{"formula": "orthorhombic molybdenum trioxide", "xc": "r2SCAN+rVV10", "unit-cell volume [Å³]": 190.9, "number of formula units Z": 4, "volume per atom [Å³]": 11.93}
{"formula": "U2MoWN8", "sg": "I4/mmm", "xc": "OFR2", "unit-cell volume [Å³]": 261.0, "number of atoms in the cell": 24}
{"formula": "trigonal barium disilicide", "xc": "r2SCAN", "unit-cell volume [Å³]": 76.53, "number of atoms in the cell": 3, "volume per atom [Å³]": 25.51}
{"formula": "KNaTaNbO6", "sg": "Pmmm", "xc": "MACE-MPA-0 (machine-learned potential)", "unit-cell volume (10 atoms) [Å³]": 129.8}
{"formula": "LaMgAg", "sg": "I4/mmm", "xc": "r2SCAN", "unit-cell volume [Å³]": 315.6, "number of formula units Z": 4}
{"formula": "HfSn2Se4Te2", "sg": "C2/m", "xc": "HSE06+D3(BJ)", "remark": "doubtful: it relaxed to a cell whose proportions differ from the given one's by over 8%", "unit-cell volume [Å³]": 469.7, "number of formula units Z": 2}
{"formula": "Li3AgGe", "sg": "P63/mmc", "xc": "r2SCAN+rVV10", "unit-cell volume (Z = 2) [Å³]": 170.0, "volume per atom [Å³]": 17.00}
{"formula": "MgZnSc4O8", "sg": "F-43m", "xc": "PBEsol", "unit-cell volume [Å³]": 663.3, "number of formula units Z": 4}
{"formula": "AuTl2", "sg": "I4/mcm", "xc": "PBE", "unit-cell volume [Å³]": 317.9, "number of atoms in the cell": 12, "volume per atom [Å³]": 26.49}
{"formula": "AlBNP", "sg": "C2/m", "xc": "r2SCAN+rVV10", "unit-cell volume [Å³]": 203.1, "number of atoms in the cell": 16}
{"formula": "rock-salt KBr", "sg": "Fm-3m", "xc": "AM05", "unit-cell volume (Z = 4) [Å³]": 296.4, "volume per atom [Å³]": 37.05}
{"formula": "Ga4NP2As", "sg": "R3m", "xc": "GFN1-xTB (tight binding)", "unit-cell volume (hexagonal axes) [Å³]": 492.4, "number of atoms in the cell": 24}
{"formula": "Al3GaAs2Sb2", "sg": "Pm", "xc": "r2SCAN", "unit-cell volume [Å³]": 416.7, "number of formula units Z": 2}
{"formula": "KNpO4", "sg": "P21/c", "xc": "r2SCAN", "unit-cell volume (Z = 2) [Å³]": 204.4}
{"formula": "Be(OH)F", "sg": "Pna21", "xc": "r2SCAN", "unit-cell volume [Å³]": 130.9, "number of atoms in the cell": 16}
{"formula": "HfWSi", "sg": "Pnma", "xc": "r2SCAN", "unit-cell volume (Z = 4) [Å³]": 197.3}
{"formula": "CrNiRh2", "sg": "P4/mmm", "xc": "PET-OMat-S (machine-learned potential)", "unit-cell volume (4 atoms) [Å³]": 51.56}
{"formula": "Ca2CoVO6", "sg": "P4/mmm", "xc": "PBE", "unit-cell volume [Å³]": 107.7, "number of formula units Z": 1}
{"formula": "SbS", "sg": "P63/mmc", "xc": "PBEsol", "unit-cell volume [Å³]": 86.68, "number of atoms in the cell": 4}
{"formula": "Zn14As2S17", "sg": "Cm", "xc": "r2SCAN", "unit-cell volume [Å³]": 1358, "number of atoms in the cell": 66, "volume per atom [Å³]": 20.57}
{"formula": "Y2AlN3", "sg": "Immm", "xc": "PBEsol", "unit-cell volume (Z = 2) [Å³]": 150.3}
{"formula": "LiCaPaF8", "sg": "I-4", "xc": "r2SCAN", "unit-cell volume (22 atoms) [Å³]": 301.2}
{"formula": "TiZnMg2", "sg": "P4/mmm", "xc": "HSE06", "unit-cell volume (Z = 1) [Å³]": 71.86, "volume per atom [Å³]": 17.96}
{"formula": "PdHf3S6", "sg": "R-3", "xc": "r2SCAN", "unit-cell volume (hexagonal axes, 30 atoms) [Å³]": 617.7, "volume per atom [Å³]": 20.59}